Within PBEsol+DMFT, CoIn₂ (P4/mmm) is found to have a linear specific heat coefficient γ of 6.753 mJ/(mol K²).